Simulation summary

- tetragonal YSc<sub>9</sub>Zr<sub>2</sub> [P4/mmm, #123]: r2SCAN d ln μ/d ln V of the magnetic moment μ 1.00, B 56.5 GPa
- tetragonal AgAlGeSe<sub>4</sub> [I-4, #82]: r2SCAN formation energy from the elements -0.56 eV atom⁻¹
- monoclinic Sc<sub>3</sub>Hf<sub>2</sub>N<sub>4</sub> [C2/m, #12]: r2SCAN shear modulus μ 128 GPa, elastic modulus 314 GPa, transverse contraction ratio 0.22, density 7.89 g cm⁻³, B 189 GPa, universal anisotropy 0.17
- C24H22K2O12P4 [P-1]: r2SCAN+rVV10 E_above_hull 110 meV per atom, cohesive energy of the solid 5.16 eV atom⁻¹, density 1.81 g cm⁻³
- rhombohedral Na<sub>2</sub>LiTlCl<sub>6</sub> [R3, #146]: r2SCAN+rVV10 mean Bader charge on sodium atoms 0.88 e, mean Bader charge on lithium atoms 0.91 e, mean Bader charge on thallium atoms 1.39 e, mean Bader charge on chlorine atoms -0.68 e
- amorphous 40.3ZnO·19.5Ga<sub>2</sub>O<sub>3</sub>·14.8In<sub>2</sub>O<sub>3</sub>·25.5ZrO<sub>2</sub>: r2SCAN+rVV10 (remark: a learned potential made the glass; this method failed its lab check; its conductivities tend to be low) κ<sub>AF</sub> at 100 K 0.466 W/m·K, κ<sub>AF</sub> at 150 K 0.617 W/m·K, κ<sub>AF</sub> at 200 K 0.719 W/m·K, κ<sub>AF</sub> at 250 K 0.789 W/m·K, κ<sub>AF</sub> at 400 K 0.898 W/m·K, κ<sub>AF</sub> at 500 K 0.930 W/m·K
- cubic MgNi<sub>3</sub>C [Pm-3m, #221]: r2SCAN vibrational free energy at 50 K 49 meV per atom, vibrational free energy at 100 K 46 meV per atom, vibrational free energy at 200 K 30 meV per atom, vibrational free energy at 298 K 6 meV per atom, vibrational free energy at 600 K -107 meV per atom, vibrational free energy at 1000 K -315 meV per atom
- NaTlTcCl6 [P-31c]: r2SCAN+rVV10 shifted to the HSE06 gap refractive index at 589 nm (E ⊥ c) 2.12, n<sub>c</sub>(589 nm) 2.16
- tetragonal Fe<sub>8</sub>Ga [I4/mmm, #139]: r2SCAN ratio of the second-largest to the largest principal plasma energy 0.91, fraction of incident solar radiation absorbed by a flat surface 37 %, visible light transmittance of a film 200 nm thick 0.00 %, Q<sub>LSP</sub> (−ε′/ε″) at 555 nm 0.15, R(555 nm) 56 %, polarization contrast in reflectance at 555 nm 1 points
- monoclinic TlMnCrSe<sub>3</sub> [P2<sub>1</sub>/m, #11]: r2SCAN nearest-neighbour Mn–Se distance 2.44 Å, nearest-neighbour Cr–Se distance 2.50 Å, nearest-neighbour Tl–Se distance 3.23 Å
- orthorhombic Ti<sub>4</sub>CuC<sub>2</sub> [Cmcm, #63]: r2SCAN K<sub>0</sub> 184 GPa
- tetragonal TaIr<sub>5</sub>Al<sub>4</sub> [P4/mmm, #123], Ti-on-Ta substitution (Ti<sub>Ta</sub>), substituted fraction x = 1/4: MS-B86bl (remark: doubtful) electronic density of states near the Fermi level (within about 0.4 eV) 0.223 states/eV per atom